MS2 predicts that rhombohedral CsO3Cl [R3m] has a formation enthalpy of -0.68 eV/atom. When CsO3Cl (R3m) is measured, the formation enthalpy is -98.4 kcal/mol (298 K).
PET-OMAD-S (machine-learned potential) gives tetragonal NbHf2CN2 [I4mm] a formation enthalpy of -1.44 eV/atom.